Computed values

r²SCAN run on ScZr4N in C2/c finished: C44 = 71.6 GPa, C55 = 57.0 GPa, C66 = 52.8 GPa, C15 = -1.8 GPa, C25 = 3.9 GPa, C35 = -6.6 GPa
r²SCAN run on YAg2O4 in C2/c, no. 15 finished: C46 = -4.8 GPa
r²SCAN+rVV10 run on Cs2Cu2Sb2Se5 in P-1, no. 2 finished: C24 = 1.4 GPa, C25 = -0.3 GPa, C26 = -0.3 GPa, C34 = -2.2 GPa, C35 = -6.1 GPa, C36 = -0.1 GPa
r²SCAN+U run on tetragonal Ca3Mn2O7 finished: C11 = 333 GPa, C12 = 85.3 GPa, C13 = 97.1 GPa, C33 = 315 GPa, C44 = 97.6 GPa, C66 = 102 GPa
r²SCAN run on β-YF3-type GdF3 finished: C44 = 53.8 GPa, C55 = 63.4 GPa, C66 = 55.6 GPa
r²SCAN run on ErFe4B in P6/mmm, no. 191 finished: C11 = 276 GPa, C12 = 90.4 GPa, C13 = 94.0 GPa, C33 = 306 GPa, C44 = 86.8 GPa
r²SCAN+rVV10 run on Co3IrTe8 in C2/m, no. 12 finished: C11 = 55.7 GPa, C12 = 31.5 GPa, C13 = 31.7 GPa, C22 = 133 GPa, C23 = 56.7 GPa, C33 = 133 GPa
r²SCAN run on LaSnSbO6 in P312 finished: C11 = 261 GPa, C12 = 130 GPa, C13 = 94.0 GPa, C33 = 162 GPa, C44 = 59.4 GPa, C15 = 21.3 GPa
r²SCAN+U run on NbVO4 in P21/c, no. 14 finished: C44 = 105 GPa, C55 = 103 GPa, C66 = 141 GPa, C15 = 2.9 GPa, C25 = -7.0 GPa, C35 = 2.9 GPa
r²SCAN run on MgMnRu4Ga2 in P4/mmm finished: C11 = 359 GPa, C12 = 81.0 GPa, C13 = 150 GPa, C33 = 279 GPa, C44 = 138 GPa, C66 = 68.4 GPa
r²SCAN+rVV10 run on CsSbS2 in P21/c, no. 14 finished: C46 = -0.6 GPa
r²SCAN+U+rVV10 run on MgV6O5F19 in P1, no. 1 finished: C44 = 15.5 GPa, C55 = 20.3 GPa, C66 = 49.3 GPa, C14 = 1.9 GPa, C15 = 1.9 GPa, C16 = -2.2 GPa